{"compound": "Ag2BiAsS4", "space_group": "Imma", "method": "r2SCAN", "magnitude of C_Q(As) [MHz]": 1.20, "highest ν_NQR(As) [MHz]": 0.630}
{"compound": "ScTi2AlC", "space_group": "P4/mmm, #123", "method": "r2SCAN", "magnitude of C_Q(Ti) [MHz]": 78.0, "highest ν_NQR(Ti) [MHz]": 16.7, "electric field gradient (EFG) V_zz at aluminum nuclei [×10²¹ V/m²]": 0.40, "EFG asymmetry (Al)": 0.00, "magnitude of C_Q(Al) [MHz]": 1.41, "highest ν_NQR(Al) [MHz]": 0.424}